{"formula": "CaCu4Si3", "sg": "P4/mmm", "xc": "r²SCAN", "average Bader volume of Ca [Å³]": 12.7, "average Bader volume of Cu [Å³]": 14.2, "average Bader volume of Si [Å³]": 17.2}
{"formula": "C12H11N2O8V", "sg": "P21/m", "xc": "r²SCAN+rVV10", "average Bader volume of N [Å³]": 12.8, "average Bader volume of H [Å³]": 4.3, "average Bader volume of V [Å³]": 7.5, "average Bader volume of C [Å³]": 9.2, "average Bader volume of O [Å³]": 17.5}
{"formula": "Ag2Na3RbSb2", "sg": "Pm", "xc": "r²SCAN+rVV10", "average Bader volume of Rb [Å³]": 27.8, "average Bader volume of Na [Å³]": 11.7, "average Bader volume of Ag [Å³]": 30.8, "average Bader volume of Sb [Å³]": 53.1}
{"formula": "AgInNi4", "sg": "F-43m", "xc": "r²SCAN", "average Bader volume of Ni [Å³]": 11.9, "average Bader volume of Ag [Å³]": 15.9, "average Bader volume of In [Å³]": 15.3}
{"formula": "CeK2Li2Se4", "sg": "C2/m", "xc": "r²SCAN+rVV10", "average Bader volume of K [Å³]": 22.2, "average Bader volume of Li [Å³]": 3.6, "average Bader volume of Ce [Å³]": 19.5, "average Bader volume of Se [Å³]": 40.7}
{"formula": "GeNb2Se4", "sg": "P21/c", "xc": "r²SCAN+rVV10", "average Bader volume of Ge [Å³]": 16.0, "average Bader volume of Nb [Å³]": 13.5, "average Bader volume of Se [Å³]": 28.0}
{"formula": "Sr2PtZnN", "sg": "P21/m", "xc": "r²SCAN", "average Bader volume of Sr [Å³]": 19.2, "average Bader volume of Pt [Å³]": 36.6, "average Bader volume of Zn [Å³]": 16.9, "average Bader volume of N [Å³]": 19.0}
{"formula": "Li2Sb2Th", "sg": "P-3m1", "xc": "r²SCAN+rVV10", "average Bader volume of Li [Å³]": 4.1, "average Bader volume of Th [Å³]": 25.1, "average Bader volume of Sb [Å³]": 50.3}
{"formula": "CCrNiSi2Y2", "sg": "Cm", "xc": "r²SCAN", "average Bader volume of Y [Å³]": 14.7, "average Bader volume of Cr [Å³]": 12.0, "average Bader volume of Ni [Å³]": 14.3, "average Bader volume of Si [Å³]": 20.9, "average Bader volume of C [Å³]": 14.0}
{"formula": "Ba3ZnIn2", "sg": "Cmmm", "xc": "r²SCAN", "average Bader volume of Ba [Å³]": 31.4, "average Bader volume of Zn [Å³]": 38.3, "average Bader volume of In [Å³]": 45.0}
{"formula": "Mg4Pd3Pt", "sg": "R-3m", "xc": "r²SCAN", "average Bader volume of Mg [Å³]": 5.4, "average Bader volume of Pd [Å³]": 24.8, "average Bader volume of Pt [Å³]": 29.0}
{"formula": "AgLi2PaSe4", "sg": "P2/m", "xc": "r²SCAN", "average Bader volume of Li [Å³]": 4.0, "average Bader volume of Ag [Å³]": 19.2, "average Bader volume of Pa [Å³]": 19.9, "average Bader volume of Se [Å³]": 33.0}
{"formula": "Na2Tl3GaI6", "sg": "C2/m", "xc": "r²SCAN+rVV10", "average Bader volume of Na [Å³]": 10.4, "average Bader volume of Tl [Å³]": 33.4, "average Bader volume of Ga [Å³]": 24.6, "average Bader volume of I [Å³]": 50.9}
{"formula": "Br8Cs2Th", "sg": "C2/m", "xc": "r²SCAN+rVV10", "average Bader volume of Cs [Å³]": 39.1, "average Bader volume of Th [Å³]": 21.4, "average Bader volume of Br [Å³]": 41.1}
{"formula": "Mg2Pt", "sg": "Pnma", "xc": "r²SCAN", "average Bader volume of Mg [Å³]": 6.3, "average Bader volume of Pt [Å³]": 41.5}
{"formula": "PtScF6", "sg": "P-1", "xc": "r²SCAN", "average Bader volume of Pt [Å³]": 14.6, "average Bader volume of Sc [Å³]": 8.3, "average Bader volume of F [Å³]": 14.7}